* V3Ta [Fm-3m]: PET-OMAD-S (machine-learned potential) average linear CTE at room temperature 9.895 ×10⁻⁶ K⁻¹, Grüneisen parameter at room temperature 1.766, heat capacity at constant pressure (300 K) 96.00 J/(mol K), S(298.15 K) 137.44 J/(mol K)
* CsCl-type AgSc: PBEsol average linear CTE at room temperature 13.50 ×10⁻⁶ K⁻¹, Grüneisen parameter at room temperature 1.754, heat capacity at constant pressure (300 K) 50.42 J/(mol K), S(298.15 K) 84.18 J/(mol K)